First-principles data

Calculations on ScNb₂C₃ (Pnma, orthorhombic) with r2SCAN meta-GGA yield an electronic density of states at the Fermi level N(E_F) of 0.24 per eV per atom.
With r2SCAN meta-GGA, we obtain for KRh₂P₂ (I4/mmm, tetragonal) an electronic density of states at the Fermi level N(E_F) of 0.27 per eV per atom.
Calculations on Y₃Co₂Sn₃ (Cmcm, orthorhombic) with r2SCAN meta-GGA yield an electronic density of states at the Fermi level N(E_F) of 0.50 per eV per atom.
With r2SCAN meta-GGA, we obtain for MgPtAl₃ (P2₁/m, monoclinic) an electronic density of states at the Fermi level N(E_F) of 0.37 per eV per atom.
Calculations on La₃Al₂Sn₃ (Cmcm, orthorhombic) with r2SCAN meta-GGA yield an electronic density of states at the Fermi level N(E_F) of 0.47 per eV per atom.
Calculations on HfAuSi (C2/m, monoclinic) with r2SCAN meta-GGA yield an electronic density of states at the Fermi level N(E_F) of 0.34 per eV per atom.
Calculations on PuNi3-type GdCo₃ with r2SCAN meta-GGA yield an electronic density of states at the Fermi level N(E_F) of 0.78 per eV per atom.
With r2SCAN meta-GGA, we obtain for YGa3Al2 (C2/c) an electronic density of states at the Fermi level N(E_F) of 0.25 per eV per atom.
With r2SCAN meta-GGA, we obtain for TiPdP (Pnma, orthorhombic) an electronic density of states at the Fermi level N(E_F) of 0.46 per eV per atom.
With r2SCAN meta-GGA, we obtain for MgRu₂P₂ (I4/mmm, tetragonal) an electronic density of states at the Fermi level N(E_F) of 0.38 per eV per atom.
With r2SCAN+rVV10, we obtain for Sn₄AsTe₂Se (P2/m, monoclinic) an electronic density of states at the Fermi level N(E_F) of 0.33 per eV per atom.
With r2SCAN+rVV10, we obtain for CaSn₂Se₄ (Cmcm, orthorhombic) an electronic density of states at the Fermi level N(E_F) of 0.25 per eV per atom.